Computed values

When α-TiO (C2/m) is calculated with DFT (r2SCAN), the unit cell volume is 214.0 Å³ and the number of atoms in the cell is 20.
When SrCaRhAgN (Pmmm) is calculated with BEEF-vdW, the unit cell volume is 108.1 Å³ and the number of atoms in the cell is 5.
We ran MACE-MPA-0 (machine-learned potential) on Cs₃Ag₂I (cesium silver iodide) (#123) and found that its unit cell volume (Z = 1) is 285.6 Å³.
When O₄SbTm (#2) is calculated with DFT (r2SCAN), the unit cell volume (24 atoms) is 290.9 Å³.